Calculated properties

Within r²SCAN+D3(BJ), Al4Se3S in P3m1 is found to have a unit cell volume of 193.0 Å³, a number of formula units Z of 1 and a volume per atom of 24.12 Å³.
GePbPd3Sn in Pnma was studied in r²SCAN, where its unit cell volume equals 461.3 Å³, its number of atoms in the cell equals 24 and its volume per atom equals 19.22 Å³.